compound, space group, theory, remark, result
Rb4GeSe4, "P4_2/nmc, no. 137", PBE, -, volume of the unit cell 684.9 Å³; number of formula units Z 2; volume per atom 38.05 Å³
simple cubic Bi, Pm-3m, MACE-MPA-0 (machine-learned potential), -, volume of the unit cell (1 atom) 35.11 Å³
LaMnSi2, Cmcm, PET-OMat-S (machine-learned potential), -, volume of the unit cell 297.0 Å³; number of atoms in the cell 16
Rb2AsPSe6, "Imm2, no. 44", r2SCAN, -, volume of the unit cell (20 atoms) 648.2 Å³
LiAg3Ru2O6, "C2/m, no. 12", PBEsol, -, volume of the unit cell 287.2 Å³; number of atoms in the cell 24; volume per atom 11.97 Å³
Ga5P3As2, "Imm2, no. 44", LDA, -, volume of the unit cell (20 atoms) 413.4 Å³; volume per atom 20.67 Å³
NaO2, Pa-3, r2SCAN, -, volume of the unit cell (Z = 4) 155.9 Å³
LiAlSn2Sb4, "I-4, no. 82", r2SCAN+rVV10, -, volume of the unit cell 508.8 Å³; number of atoms in the cell 16; volume per atom 31.80 Å³
Sc4ZrCd5, "P4/mmm, no. 123", r2SCAN, -, volume of the unit cell (Z = 1) 217.6 Å³
Li3MoO3F3, R3, CHGNet 0.3.0 (machine-learned potential), -, volume of the unit cell (hexagonal axes) 326.9 Å³; number of atoms in the cell 30
ScBi2, "P4/nmm, no. 129", r2SCAN, -, volume of the unit cell 167.7 Å³; number of atoms in the cell 6; volume per atom 27.95 Å³
Ti2ZrNbSi4, "Pm, no. 6", PBE, -, volume of the unit cell (Z = 1) 125.9 Å³
Pb2Cd3SeTe4, "Immm, no. 71", PBEsol, -, volume of the unit cell (Z = 2) 572.0 Å³
BaMg2(AsO4)2, "R-3, no. 148", r2SCAN, -, "volume of the unit cell (hexagonal axes, Z = 3) 507.8 Å³"
YNaO2, P63/mmc, r2SCAN, -, volume of the unit cell (8 atoms) 135.8 Å³
ScGaN2, "R-3m, no. 166", PBEsol, -, volume of the unit cell (hexagonal axes) 123.2 Å³; number of formula units Z 3
SrAl2S4, I422, r2SCAN, -, volume of the unit cell 330.7 Å³; number of atoms in the cell 14
Mn3Pt, "P6_3/mmc, no. 194", r2SCAN, "doubtful: a missing or small moment may come from starting with too little spin, or none", volume of the unit cell 93.16 Å³; number of formula units Z 2; volume per atom 11.64 Å³
Y3PdHg2, "P-3m1, no. 164", OFR2, -, volume of the unit cell 140.3 Å³; number of formula units Z 1; volume per atom 23.38 Å³
LaTlSTe, R3m, MS0, -, "volume of the unit cell (hexagonal axes, 12 atoms) 405.0 Å³"
Pb2LaNbO6, "C2/m, no. 12", MACE-MPA-0 (machine-learned potential), -, volume of the unit cell (Z = 2) 318.3 Å³
Y2SiO4(CO3), P-1, r2SCAN, -, volume of the unit cell 251.2 Å³; number of atoms in the cell 22
Cu5FeIn6O13, "P-6m2, no. 187", r2SCAN+U, -, volume of the unit cell (25 atoms) 333.8 Å³; volume per atom 13.35 Å³
AuHg4, "I4/m, no. 87", HSE06, -, volume of the unit cell (Z = 2) 239.5 Å³; volume per atom 23.95 Å³
Pd4ZnAlI, "P4/mmm, no. 123", r2SCAN, -, volume of the unit cell 126.4 Å³; number of atoms in the cell 7; volume per atom 18.06 Å³
SrAg2Sn2, Pmmn, PBEsol, -, volume of the unit cell 247.4 Å³; number of formula units Z 2; volume per atom 24.74 Å³
Sr2SnSe5, "P2_12_12, no. 18", vdW-DF-cx, -, volume of the unit cell 1692 Å³; number of formula units Z 8; volume per atom 26.44 Å³
Sn2Ge2SeTe3, Cm, PBE, -, volume of the unit cell (16 atoms) 472.7 Å³; volume per atom 29.55 Å³
LuNi3Zn2, "P6/mmm, no. 191", r2SCAN, -, volume of the unit cell 253.4 Å³; number of formula units Z 3; volume per atom 14.08 Å³
Zr2N2ClBr, "Pmm2, no. 25", PET-OMat-S+D3(BJ) (machine-learned potential), -, volume of the unit cell (6 atoms) 122.5 Å³; volume per atom 20.41 Å³
tetragonal zinc phosphide, -, r2SCAN, -, volume of the unit cell (40 atoms) 730.8 Å³
AgSeCN, R3m, r2SCAN, -, volume of the unit cell (hexagonal axes) 307.3 Å³; number of formula units Z 3; volume per atom 25.61 Å³